Simulation summary

Cr2AlC (0001) on SrIn2O4 (001)
functional: r2SCAN+rVV10
shortest distance across: 1.92 Å
interface dipole: 1.44 eV

In (110) on La2SiO5 (10-1)
functional: r2SCAN+rVV10
shortest distance across: 2.29 Å
interface dipole: 0.95 eV

Pd2Si (11-21) on CoF2 (101)
functional: r2SCAN+rVV10
shortest distance across: 1.79 Å
interface dipole: 0.04 eV

RuAl (100) on AgIn5Se8 (001)
functional: r2SCAN+rVV10
shortest distance across: 2.39 Å
interface dipole: -0.43 eV

Hf3Ge (100) on WO3 (001)
functional: r2SCAN+rVV10
shortest distance across: 2.07 Å
interface dipole: -2.45 eV

Ti6O (0001) on InF3 (0001)
functional: r2SCAN+rVV10
shortest distance across: 2.08 Å
interface dipole: -0.998 eV

NiSi2 (111) on K2Te (111)
functional: r2SCAN+rVV10
shortest distance across: 2.68 Å
interface dipole: 2.12 eV

WN (10-10) on Sr3P4 (110)
functional: r2SCAN+rVV10
shortest distance across: 2.27 Å
interface dipole: 1.93 eV

TmIn3 (100) on AlInAs2 (100) [zincblende (110)]
functional: r2SCAN+rVV10
shortest distance across: 2.71 Å
interface dipole: -0.84 eV

Fm-3m Rh(100) on Pnma CaSnO3(100)
functional: r2SCAN+rVV10
shortest distance across: 2.01 Å
interface dipole: 0.355 eV

Pd (100) on hexagonal Si3N4 (10-10)
functional: r2SCAN+rVV10
shortest distance across: 2.04 Å
interface dipole: -1.31 eV

MoP (10-11) on AlInAs2 (100) [zincblende (110)]
functional: r2SCAN+rVV10
shortest distance across: 2.49 Å
interface dipole: -0.443 eV